- PdCoFe<sub>4</sub> in P4/mmm, no. 123: EAM (force field) (remark: doubtful: it relaxed to a cell whose proportions differ from the given one's by over 8%) unit cell volume 71.76 Å³, number of atoms in the cell 6, volume per atom 11.96 Å³
- Y<sub>3</sub>NbO<sub>7</sub> in Pnma, no. 62: MACE-MPA-0+D3(BJ) (machine-learned potential) cell volume 590.4 Å³, number of atoms in the cell 44